Within vdW-DF-cx, orthorhombic BaHgTeSe (Cmc21) is found to have an E_f of -1.1 eV atom⁻¹.